Calculations on NaMnO₄ (P2₁/c, no. 14) with r2SCAN shifted to the HSE06 gap yield a lowest photon energy with direct absorption coefficient α_dir ≥ 1 μm⁻¹ of 3.20 eV, a theoretical blueshift of the absorption onset from the bandgap of 0.02 eV, a lowest photon energy with direct absorption coefficient α_dir ≥ 10 μm⁻¹ of 3.30 eV, an α at 589 nm (direct transitions only) of 0.00 per μm and a theoretical maximum power conversion efficiency of a 0.5 μm thick solar cell from direct absorption of 2.8 %.
With DFT (r2SCAN), we obtain for Ca2Al2Hf2O9 (Pbcn) an E_f of -3.55 eV atom⁻¹.
With DFT (r2SCAN), we obtain for the Y₃Mg₃AgAu₂(101̄0) surface (P6̄2m, no. 189) (Mg termination above YMgAg) a work function φ of 3.45 eV.
Calculations on a Ba interstitial (Baᵢ) in BaTiO₃ (Amm2, no. 38) with r2SCAN with HSE06 band edges (remark: By its imaginary polar vibration the perfect crystal would distort at 0 K, and these numbers are for the undistorted form) yield a (+2/+1) level relative to the valence band maximum of 3.44 eV.
With r2SCAN+rVV10 with HSE06 band edges, we obtain for a Sn dopant on an In site (Sn(In)) in ordered In₀.₅Al₀.₅Sb (P4̄m2, no. 115) (at the allowed chemical potentials that minimize its formation energy) (remark: further charges may be stable) an energy of formation for net charge +1 with the electron chemical potential at the VBM of -0.25 eV and an energy of formation for net charge -1 with the electron chemical potential at the VBM of 2.19 eV.
With DFT (PBEsol), we obtain for Zr₈Zn₂CdInC₄ (Imm2, no. 44) a DOS near E_F (about ±0.4 eV) of 0.657 states/eV per atom.
Calculations on CaMgLa₄Se₃S₃ (P2/m, no. 10) with DFT (r2SCAN) yield an average nearest-neighbor distance around S (CN = 6) of 2.945 Å and an average nearest-neighbor distance around Se (CN = 6) of 2.948 Å.
With r2SCAN+rVV10, we obtain for Cs₃Pm₂ErTe₆ (C2/m, no. 12) a m_e* of 0.47 m_e.
Calculations on ReMn₂Ga (Fm3̄m, no. 225) with DFT (r2SCAN) (remark: doubtful: the cells may be in different spin or electronic states, so their differences needn't come from the stated change) yield a volumetric mass density of 12.43 g/cc, a nearest-neighbor distance averaged over all atoms of 2.513 Å, a lattice parameter a of 5.804 Å and a ⟨d_NN⟩ (Re site, 8-fold coordination) of 2.513 Å.
Calculations on Fe₃Co (P1̄, no. 2) with DFT (r2SCAN) yield an elastic constant C24 of 15.8 GPa, an elastic constant C25 of -14.4 GPa, an elastic constant C26 of 27.6 GPa, an elastic constant C34 of -28.4 GPa, an elastic constant C35 of -18.0 GPa and an elastic constant C36 of -10.0 GPa.
With DFT (r2SCAN), we obtain for Ir₃Ga₄ (R3̄m, no. 166) an occupation n_5d per Ir atom of 8.1, an occupied Ir 5d band centre relative to E_F of -2.93 eV, an occupation n_4s per Ga atom of 1.0, an occupied Ga 4s band centre relative to E_F of -7.59 eV, an occupation n_4p per Ga atom of 2.1 and an occupied Ga 4p band centre relative to E_F of -4.45 eV.
With DFT (r2SCAN), we obtain for Co5PtAl6 (Cmmm) an E_f of -0.63 eV atom⁻¹.
With EAM (force field), we obtain for Ta₅Fe (P4/mmm, no. 123) a lowest zone-centre optic mode frequency (negative when imaginary) of 66.28 cm-1.
With r2SCAN+rVV10, we obtain for ZrTeS₂ (P2₁/m, no. 11) (300 K) a cubic force at classical thermal amplitudes (% of harmonic) of 17, a percentage contribution of four-phonon processes to the scattering of heat-carrying phonons of 4 and a coherence contribution to lattice thermal conductivity in percent of 2.
With DFT (r2SCAN), we obtain for La4IrAu (P21/m) a DOS at E_F with SOC of 1.07 per eV per atom.
Calculations on a randomly substituted solid solution of Cr₁.₅Mo₀.₅B (I4/mcm, no. 140) with DFT (r2SCAN) yield an E_f of -0.19 eV atom⁻¹.
Calculations on Li₃Sc₅W₁₂Si₁₆ (P1, no. 1) with DFT (PBEsol) yield a relative excess of N(E) just below E_F over N(E) just above of -21 % and a smaller of the densities of states just below and just above the Fermi level of 0.25 per eV per atom.
With r2SCAN+rVV10, we obtain for a film of pentamolybdenum trisilicide (110) [I4/mcm] on beryllium telluride (110) [F4̄3m] a minimum distance across the interface d_min of 2.22 Å and an interfacial dipole of 0.405 eV.
With HSE06 + SOC, we obtain for electrons in TaMoN (P4/nmm) a thermopower at 900 K for a doping level of 1e+18 cm⁻³ of 9 μV/K, a thermopower at 900 K for a doping level of 1e+19 cm⁻³ of 9 μV/K, a thermopower at 900 K for a doping level of 1e+20 cm⁻³ of 9 μV/K and a thermopower at 900 K for a doping level of 1e+21 cm⁻³ of 13 μV/K.
With DFT (r2SCAN), we obtain for CrMnSi₂ (P2₁, no. 4) a theoretical VBM–CBM gap of 0.00 eV.
With DFT (r2SCAN), we obtain for TiPdPtCu (I-4m2) an occupation n_3d per Cu atom of 9.7 and an occupied Cu 3d band centre relative to E_F of -2.89 eV.
With DFT (r2SCAN), we obtain for Zr₂Au (C2/m, no. 12) a theoretical band gap with SOC of 0.00 eV.
With DFT (r2SCAN), we obtain for Ta3V8Ir (R3m) a nearest-neighbour spacing d(V–V) of 2.44 Å, a d_NN(Ta–V) of 2.88 Å and a d_NN(V–Ir) of 2.89 Å.
With hybrid DFT (HSE06), we obtain for the Y-Sc pair (Y(Zr)–Sc(Zr)) in m-ZrO₂ an E_bind (Sc(Zr)⁻¹ + Y(Zr)⁻¹ → (Sc(Zr)–Y(Zr))⁻², positive if bound) of -0.14 eV.
Calculations on free carriers (electrons) in BiInS₂ (C2/m, no. 12) with r2SCAN + SOC (remark: The undoped crystal's own electrons and holes change the coefficient by 10 μV/K or more up to 10²⁰ per cm³ at 300 K, up to 10²⁰ at 600 K and up to 10²¹ at 900 K, and the second set's often at heavier doping and lower temperature too. Those values, of which some even have their sign reversed, hang on the overlap, and on giving electrons and holes the same relaxation time. r2SCAN can close a real gap. HSE06 gives these bands no gap) yield a thermopower at 600 K for a doping level of 1e+18 cm⁻³ of 20 μV/K, a thermopower at 600 K for a doping level of 1e+19 cm⁻³ of 19 μV/K, a thermopower at 600 K for a doping level of 1e+20 cm⁻³ of 7 μV/K and a thermopower at 600 K for a doping level of 1e+21 cm⁻³ of -59 μV/K.
With r2SCAN+rVV10, we obtain for Rb2BaCeS4 (Imma) an E_f of -1.95 eV atom⁻¹.
Calculations on alpha-Hf2O(PO4)2 (C2/m) with GW (G0W0 from r2SCAN) yield a theoretical VBM–CBM gap of 8.07 eV.
Calculations on CuAgSb (I4/mmm, no. 139) with DFT (r2SCAN) yield a 450 nm reflectance of 53 %, a 550 nm reflectance of 53 %, a 633 nm reflectance of 56 % and a 650 nm reflectance of 56 %.
Calculations on Ta2FeIr9 (P4/mmm) with r2SCAN + SOC yield an orbital moment per Fe atom (M ∥ c) of 0.088 μ_B, an orbital contribution to the Ta magnetic moment with spins oriented along the a axis of 0.002 μ_B and an orbital contribution to the Fe magnetic moment with spins oriented along the a axis of 0.091 μ_B.
Calculations on Ga6SnTe10 (C2) with r2SCAN+rVV10 yield a max. AOFM for longitudinal acoustic waves of 504.76 10⁻¹⁵ s³/kg, a maximum Brillouin figure of merit n⁷p²/(ρv) of 6183 10⁻⁹ m² s/kg, a mean refractive index change per unit pressure of 115.62 10⁻³ per GPa and a max. stress optical coefficient (SOC) of 56.98 per TPa.
With DFT (PBEsol), we obtain for Hf₂ScPdCu₂Zn₃ (Amm2, no. 38) a cell volume per atom of 15.8 A^3/atom.
With r2SCAN+rVV10, we obtain for PuSn₂F₈ (C2/m, no. 12) a hole effective mass at 10° from [101̄] of 1.1 m_e, a hole effective mass along b of 2.3 m_e and a hole effective mass at 9° from [101] of 3.1 m_e.